We ran DFT (LDA) on SrRhSn in P4/nmm (remark: doubtful: it includes the strain energy of another functional's geometry) and found that its E_form is -0.64 eV atom⁻¹.